r²SCAN predicts that In4P2BiSb [Pmm2] has a unit cell volume (8 atoms) of 247.3 Å³.

r²SCAN predicts that Ta4AgS8 [P3m1] has a cell volume (13 atoms) of 270.0 Å³.

PBEsol predicts that Heusler SnPd2Tm has a unit-cell volume (16 atoms) of 296.4 Å³.

r²SCAN+rVV10 predicts that Lu2PSe [P63/mmc] has a unit-cell volume of 171.9 Å³ and a number of atoms in the cell of 8.

HISS gives IrNaTe2 [P-3m1] a unit cell volume of 100.1 Å³, a number of formula units Z of 1 and a volume per atom of 25.04 Å³.

r²SCAN+rVV10 gives Li5SbO5 [C2/m] a cell volume of 431.2 Å³ and a number of atoms in the cell of 44.

CHGNet 0.3.0 (machine-learned potential) predicts that AlB2 [P6/mmm] has a cell volume V of 25.57 Å³, a number of formula units Z of 1 and a volume per atom of 8.523 Å³.

r²SCAN gives Na3Nb3O12B2 [P-62m] a unit cell volume (20 atoms) of 253.4 Å³.